First-principles data

We ran PBEsol on orthorhombic ScTiCuAl4Si (#25) and found that its total magnetic moment per formula unit is 0.00 Bohr magnetons.
We ran r2SCAN on TbAl2C2H (R-3m) (remark: 4f moments left out) and found that its total magnetic moment per formula unit is 0.00 Bohr magnetons.
When BaMnSb2 (I4/mmm) is calculated with SCAN (remark: not the ground state), the total magnetic moment per formula unit is 4.74 Bohr magnetons.
We ran r2SCAN on rhombohedral U2VC3 (#166) (remark: the magnetic order is undecided) and found that its total magnetic moment per formula unit is 0.00 Bohr magnetons.
We ran r²SCAN0 on monoclinic CsAg7Bi8F32 (#8) and found that its total magnetic moment per formula unit is 0.00 Bohr magnetons.
We ran r²SCAN+rVV10 on tetragonal ZnBe2Se3 (#119) and found that its total magnetic moment per formula unit is 0.00 Bohr magnetons.
We ran PBEsol on tetragonal EuNi2Sb2 (#139) (remark: other calculations of this phase find no net moment) and found that its total magnetic moment per formula unit is 6.87 Bohr magnetons.
When tetragonal K2HgO2 (#139) is calculated with r2SCAN, the total magnetic moment per formula unit is 0.00 Bohr magnetons.
We ran r2SCAN on orthorhombic CaBe(CO3)2 (#20) and found that its total magnetic moment per formula unit is 0.00 Bohr magnetons.
When TaCo4Ga3 (I4/mmm) is calculated with PBEsol+SOC, the total magnetic moment per formula unit is 2.24 Bohr magnetons.
We ran r²SCAN+U on monoclinic Bi7Ni4AsO24 (#13) (remark: the magnetic order is undecided) and found that its total magnetic moment per formula unit is 0.00 Bohr magnetons.
We ran HSE06 on β-Lu2Si2O7 and found that its total magnetic moment per formula unit is 0.00 Bohr magnetons.
We ran r2SCAN on tetragonal LiBaMn2F11 (#140) (remark: another spin order may be lower) and found that its total magnetic moment per formula unit is 6.0 Bohr magnetons.
We ran r²SCAN+U on triclinic Sr7Cu16GaO24 (#1) and found that its total magnetic moment per formula unit is 0.00 Bohr magnetons.
When MnPd2Sn (Fm-3m) is calculated with optB86b-vdW+SOC, the total magnetic moment per formula unit is 4.13 Bohr magnetons.
We ran r²SCAN+rVV10 on trigonal NaBaBiCl6 (#149) and found that its total magnetic moment per formula unit is 0.00 Bohr magnetons.
When tetragonal Th2O2NH (#115) is calculated with r2SCAN, the total magnetic moment per formula unit is 0.00 Bohr magnetons.
We ran r²SCAN+U on rhombohedral CrVO3 (#148) and found that its total magnetic moment per formula unit is 0.00 Bohr magnetons.
We ran PBE on hexagonal CeBeSi (#194) and found that its total magnetic moment per formula unit is 0.00 Bohr magnetons.
We ran r²SCAN+rVV10 on monoclinic PbSiTe2 (#6) and found that its total magnetic moment per formula unit is 0.00 Bohr magnetons.
When LaMnSbO6 (P312) is calculated with LMBJ (remark: other calculations of this phase find no net moment), the total magnetic moment per formula unit is 3.00 Bohr magnetons.
We ran PBE on tetragonal MoWRh3Co3 (#115) (remark: another spin order may be lower) and found that its total magnetic moment per formula unit is 1.30 Bohr magnetons.
When hexagonal Ba3MnTi2O9 (#186) is calculated with r²SCAN+U, the total magnetic moment per formula unit is 0.00 Bohr magnetons.
We ran r²SCANh on C15 HfZn2 (#227) and found that its total magnetic moment per formula unit is 1.25 Bohr magnetons.
We ran r2SCAN on orthorhombic Sr12Co5FeGa6As6O18 (#21) and found that its total magnetic moment per formula unit is 0.00 Bohr magnetons.
When trigonal Ba3Hf2MnO9 (#164) is calculated with r2SCAN (remark: other calculations of this phase find no net moment), the total magnetic moment per formula unit is 3.0 Bohr magnetons.
We ran r2SCAN on monoclinic Li2Cr4O7 (#15) and found that its total magnetic moment per formula unit is 0.00 Bohr magnetons.
We ran r²SCAN+rVV10 on orthorhombic K4PdTeSe4 (#47) and found that its total magnetic moment per formula unit is 0.00 Bohr magnetons.
We ran r²SCAN+U on Sr2V(BO3)2 (R-3m) and found that its total magnetic moment per formula unit is 0.00 Bohr magnetons.
When TaW6Os2Ga (R3m) is calculated with r2SCAN, the total magnetic moment per formula unit is 0.00 Bohr magnetons.
We ran PBEsol on tetragonal Mn2NiGe (#123) (remark: other calculations of this phase find no net moment) and found that its total magnetic moment per formula unit is 4.63 Bohr magnetons.
We ran r2SCAN on hexagonal V4ZnAlN2 (#187) and found that its total magnetic moment per formula unit is 0.00 Bohr magnetons.